Lu4Y8Fe4GaPb in Immm by r²SCAN -> unit cell volume (36 atoms) 906.1 Å³
TaCoGe in P-43m by r²SCAN -> cell volume V 192.1 Å³, number of atoms in the cell 12
Cr3NiAl4 in P4/mmm by r²SCAN -> unit cell volume 106.7 Å³, number of atoms in the cell 8, volume per atom 13.34 Å³
Nb5W4Mo in P4/mmm by r2SCAN+rVV10 -> unit cell volume 166.7 Å³, number of formula units Z 1
BaTi11O20 in P-1 by r2SCAN+U -> cell volume (Z = 2) 721.3 Å³
β-Li3TaO4 in C2/c by r²SCAN -> unit-cell volume 595.2 Å³, number of atoms in the cell 64, volume per atom 9.300 Å³
antiperovskite Sr3PbO in Pm-3m by r²SCAN -> volume of the unit cell 138.0 Å³, number of atoms in the cell 5, volume per atom 27.60 Å³
Cd2HgSTe2 in Cm by r²SCAN -> cell volume (Z = 2) 381.0 Å³
CuInSiS4 in I-4 by r²SCAN -> unit cell volume (14 atoms) 305.2 Å³, volume per atom 21.80 Å³
Nb6AlGa in Pm-3 by r²SCAN -> unit-cell volume 138.3 Å³, number of atoms in the cell 8, volume per atom 17.28 Å³
ScGaAlN3 in Imm2 by revPBE -> unit cell volume (12 atoms) 121.7 Å³
InGaP2 in P4/mmm by optB88-vdW -> unit cell volume 80.78 Å³, number of formula units Z 1, volume per atom 20.20 Å³